DFT results

According to r²SCAN, a dilute Au solute in Ni3N [P6322] (remark: it replaces Ni; with a chemical potential of 0.0 eV for the replaced atom) has a heat of solution from its element of 1.75 eV.
According to r²SCAN, a dilute Mn solute in NiCu₇ [Fm3̄m] (remark: it replaces Cu; with a chemical potential of 0.0 eV for the replaced atom) has a heat of solution from its element of -0.20 eV.